r2SCAN predicts that monoclinic AgCuF₃ (C2/c) has a density of 6.08 g/cm³. r2SCAN predicts that LiCuO (I41/acd) has a density of 4.35 g/cm³ and an energy above competing phases of 47 meV/atom. r2SCAN predicts that monoclinic wolframite ScNbO₄ has a density of 4.80 g/cm³, an energy above competing phases of -54 meV/atom and a cohesive energy of 7.00 eV/atom. r2SCAN+U predicts that rhombohedral Ba₆Ni₅O₁₅ (R32) has a density of 6.21 g/cm³ and an energy above competing phases of 2 meV/atom.